First-principles data

Pr<sub>La</sub> in TlLaGeSe<sub>4</sub> (#61) (at the allowed chemical potentials that minimize its formation energy) was studied in r²SCAN+rVV10 with HSE06 band edges (remark: Its formation energy is below zero at every Fermi level, so either the crystal takes up this defect in bulk, or a competing phase that would limit it isn't listed), where its E<sub>form</sub> (E<sub>F</sub> at midgap) equals -0.16 eV.